{"compound": "Ni₄RhAl₅", "space_group": "P4/mmm", "method": "DFT-r2SCAN", "electrons per atom (filled shells, Ni 3d)": 9.0, "band centre from the Fermi level (filled shells, Ni 3d) [eV]": -2.41, "electrons per atom (filled shells, Rh 4d)": 8.5, "band centre from the Fermi level (filled shells, Rh 4d) [eV]": -3.44, "electrons per atom (filled shells, Al 3p)": 2.3, "band centre from the Fermi level (filled shells, Al 3p) [eV]": -4.60}